Calculated properties

1. Pb(001) on SrHfO3(001) (orthorhombic perovskite structure): r2SCAN+rVV10 (remark: this method failed a lab check: a work of adhesion's change between two substrates) ideal work of separation 0.520 J m-2, work of adhesion Wad (at most 2γ_metal) 0.524 J m-2, contact angle 82.9 deg
2. Co(0001) in contact with ScPO4(100) (zircon structure): r2SCAN+rVV10 (remark: this method failed a lab check: a work of adhesion's change between two substrates) ideal work of separation 0.77 J m-2, work of adhesion Wad (at most 2γ_metal) 0.77 J m-2, contact angle 134 deg